Calculated properties

Crystal  Space group  Case  Theory  Remark  Result
BaZn(BO3)F  P-6, no. 174  holmium incorporated on the barium sublattice (Ho_Ba)  r2SCAN with HSE06 band edges  4f levels left out  transition level above valence band (+1/-1) 4.51 eV; transition level below conduction band (+1/-1) 0.96 eV
W2MoCr  Fm-3m, no. 225  -  PET-OMAD-S (machine-learned potential)  -  shear modulus (Hill average) 103.1 GPa; Young's modulus (Hill average) 274.8 GPa; elastic constant C11 428.8 GPa; elastic constant C12 196.1 GPa; elastic constant C44 95.07 GPa; Poisson's ratio (Hill average) 0.333
SnHgS2  P-3m1, no. 164  -  PET-MAD-S 1.6 (machine-learned potential)  -  bulk modulus 20 GPa
YHf3N4  Cmmm, no. 65  -  r2SCAN  -  shear modulus 170 GPa; Young's modulus 417 GPa
RbLuW2O8  P-3m1, no. 164  -  HSE06  -  calculated least direct gap 6.31 eV; calculated band gap with spin-orbit coupling 6.12 eV
NaAlPH  P63mc, no. 186  at 2.5 GPa  PBEsol  -  static dielectric constant 9.5
LaYCo4B4  P4/mmm, no. 123  -  r2SCAN  -  resistivity times mean free path along worst axis 19.6 ×10⁻¹⁶ Ω m²
C20H22Ag2F12O4S4  P-1  -  r2SCAN+rVV10  -  hole mass (at 9° from the normal to the bc plane) 9.4 m_e; hole mass (at 20° from the normal to the ac plane) 24 m_e
CuSc4AlTe8  P-42m, no. 111  -  HSE06  without LO-TO splitting  highest zone-center phonon 312 cm-1
AgFeS2  I-42d  -  r2SCAN  -  nearest neighbours (Fe–S) 2.24 Å; nearest neighbours (Ag–S) 2.54 Å
Pd6AlSn2  P-62m, no. 189  -  r2SCAN  -  reflectance (450 nm) 54 %; reflectance (550 nm) 58 %; reflectance (633 nm) 51 %; reflectance (650 nm) 49 %
CdI2-type HfTe2  -  sodium incorporated on the hafnium sublattice (Na_Hf), 1 in 9  optPBE-vdW  -  density of states within about 0.4 eV of the Fermi level 0.358 states/eV per atom
Ba2SnSTe2Se  Immm  -  HSE06  -  calculated band gap 0.00 eV
Ti3S3Se2Te  R3, no. 146  -  r2SCAN+D3(BJ)  without LO-TO splitting  highest zone-center phonon 362 cm-1
Y2TiNbGe2  P-4m2  -  r2SCAN  -  electrons per atom (filled shells, Y 4d) 2.0; band centre from the Fermi level (filled shells, Y 4d) -1.79 eV; electrons per atom (filled shells, Ti 3d) 2.8; band centre from the Fermi level (filled shells, Ti 3d) -1.20 eV; electrons per atom (filled shells, Nb 4d) 4.4; band centre from the Fermi level (filled shells, Nb 4d) -1.55 eV
Ga4SnSb2Te  I-42m, no. 121  negative charge carriers (e⁻)  HSE06+SOC  -  highest power factor over relaxation time (with a coefficient of at least 100 microvolt per K, 300 K) 8.8 ×10¹⁰ W/(m K² s); highest power factor over relaxation time (with a coefficient of at least 100 microvolt per K, 600 K) 36 ×10¹⁰ W/(m K² s); highest power factor over relaxation time (with a coefficient of at least 100 microvolt per K, 900 K) 74 ×10¹⁰ W/(m K² s)